Computed values

chalcopyrite CuAlTe₂
functional: r²SCAN+rVV10
remark: without LO-TO splitting
ω_max(Γ): 324 cm-1

Zr2MnRh (P4/mmm)
functional: r²SCAN + spin-orbit coupling
orbital contribution to the Rh magnetic moment with spins oriented along the c axis: 0.028 Bohr magnetons

B3As2P (I-4m2)
functional: DFT-HSE06
ΔH_f: -0.22 eV/atom

Mn₃TeO₆ (#148)
functional: r²SCAN+U
modulus of rigidity (G): 51.3 GPa
tensile modulus: 136 GPa
ν: 0.33
density ρ: 5.28 g/cm^3
B: 129 GPa
universal anisotropy index (5G_V/G_R + K_V/K_R − 6): 0.41
experimental value: density 5.19 g/cm³ (Mg3TeO6 type, pycnometry)